ZrV3N4 (Pm-3m) | PBEsol+DMFT | Sommerfeld coefficient 34.072 mJ/(mol K²)
Na4GeO4 (P-1) | a learned potential, quasi-harmonic to first order, at constant pressure, on a structure that the potential relaxed and DFT didn't | C_p at room temperature (MLIP) 185.4 J/(mol K)